Q: What does PET-MAD-S 1.6+D3(BJ) (machine-learned potential) give for Cd5ZnSe6 (R3, rhombohedral)?
A: The unit cell volume (hexagonal axes, 36 atoms) is 980.3 Å³.

Q: What does DFT (PBEsol) give for LiCaLaIr3 (R3m, rhombohedral)?
A: The volume of the conventional unit cell (hexagonal axes) is 321.1 Å³, the number of atoms in the cell is 18 and the volume per atom is 17.84 Å³.

Task: estimate the DFT (r2SCAN) result for TiNb2CN2 (P-3m1, trigonal).
Answer: unit cell volume (Z = 1) 63.12 Å³ and volume per atom 10.52 Å³

Task: estimate the DFT (r2SCAN) result for cubic CsSrCl3 (Pm-3m).
Answer: unit cell volume 182.2 Å³ and number of atoms in the cell 5

Q: What does DFT (r2SCAN) give for Cu2WO4 (I41/a, tetragonal)?
A: The unit cell volume (Z = 4) is 590.0 Å³ and the volume per atom is 21.07 Å³.

Task: estimate the DFT (r2SCAN) result for dicalcium stannate (Pbam, orthorhombic).
Answer: unit-cell volume 182.3 Å³ and number of atoms in the cell 14

Q: What does PET-OMat-S (machine-learned potential) give for vacancy-ordered double perovskite Cs2SnCl6 (Fm-3m)?
A: The unit cell volume (Z = 4) is 1245 Å³.

Q: What does DFT (r2SCAN) give for MgNiAgIn (F-43m, cubic)?
A: The unit cell volume (Z = 4) is 264.0 Å³.

Task: estimate the GFN1-xTB (tight binding) result for indium monophosphide.
Answer: unit cell volume 213.3 Å³ and number of formula units Z 4

Task: estimate the DFT (LDA) result for LiGa2As2 (Cmmm, orthorhombic).
Answer: volume of the conventional unit cell 176.1 Å³ and number of formula units Z 2

Task: estimate the DFT (PBEsol) result for VMoB4 (P-6m2).
Answer: volume of the conventional unit cell (Z = 2) 103.5 Å³

Q: What does PET-OMat-S (machine-learned potential) give for Mn3Pt (P63/mmc, hexagonal)?
A: The volume of the conventional unit cell (8 atoms) is 97.06 Å³.

Task: estimate the mBEEF result for PbCrF6 (R-3m, rhombohedral).
Answer: conventional cell volume (hexagonal axes) 316.6 Å³ and number of atoms in the cell 24

Q: What does DFT (PBEsol) give for zinc orthosilicate phase II?
A: The unit cell volume is 318.7 Å³ and the number of atoms in the cell is 28.

Q: What does DFT (PBEsol) give for ZnAl (Cm, monoclinic)?
A: The cell volume is 183.7 Å³ and the number of formula units Z is 6.

Q: What does DFT (r2SCAN) give for Na2ScPSe2S2 (P2/m, monoclinic)?
A: The volume of the unit cell is 167.4 Å³ and the number of atoms in the cell is 8.

Q: What does hybrid DFT (HSE06) give for HfTi2Ga4 (Immm)?
A: The unit cell volume (14 atoms) is 230.2 Å³.

Q: What does DFT (r2SCAN) give for La4SnSe2S (I4/mmm)?
A: The volume of the unit cell (Z = 2) is 475.3 Å³.

Q: What does optPBE-vdW give for InGeTe (C2/m, monoclinic)?
A: The unit-cell volume is 397.7 Å³ and the number of formula units Z is 4.

Q: What does PW91 give for V6BiN2 (P312, trigonal)?
A: The unit cell volume is 125.7 Å³ and the number of formula units Z is 1.

Q: What does r2SCAN+rVV10 give for BiAs3O6 (P-1)?
A: The volume of the unit cell is 306.4 Å³ and the number of formula units Z is 2.

Q: What does DFT (PBEsol) give for 2H-carborundum?
A: The volume of the conventional unit cell is 41.58 Å³ and the number of formula units Z is 2.

Task: estimate the r2SCAN+rVV10 result for PbSn3Te4 (Pm-3m, cubic).
Answer: cell volume (8 atoms) 259.0 Å³

Task: estimate the DFT (PBEsol) result for HfMoN2 (P4/mmm, tetragonal).
Answer: cell volume V (Z = 3) 127.7 Å³

Task: estimate the DFT (r2SCAN) result for Cu23Ag17 (P1, triclinic).
Answer: conventional cell volume (40 atoms) 561.2 Å³

Q: What does PET-MAD-S 1.6 (machine-learned potential) give for InTiGa2 (P4/mmm)?
A: The unit cell volume is 69.45 Å³ and the number of formula units Z is 1.

Q: What does HSE12s+SOC give for Li2Ag2TiS4 (C222, orthorhombic)?
A: The volume of the conventional unit cell (18 atoms) is 463.0 Å³.

Q: What does DFT (PBEsol) give for CdZn4SeTe4 (R3m, rhombohedral)?
A: The cell volume V (hexagonal axes) is 838.3 Å³ and the number of atoms in the cell is 30.

Task: estimate the DFT (r2SCAN) result for K2WCl6 (Fm-3m).
Answer: conventional cell volume (Z = 4) 933.5 Å³

Task: estimate the hybrid DFT (HSE06) result for Mg3CuGa3Ge2 (P-62m, hexagonal).
Answer: cell volume V (9 atoms) 159.1 Å³

Task: estimate the DFT (r2SCAN) result for mazorite (tribasic barium phosphate).
Answer: volume of the unit cell (hexagonal axes, Z = 3) 574.1 Å³ and volume per atom 14.72 Å³

Q: What does DFT (r2SCAN) give for Cs2Cu2ZrTe4 (C222, orthorhombic)?
A: The unit cell volume (18 atoms) is 615.4 Å³ and the volume per atom is 34.19 Å³.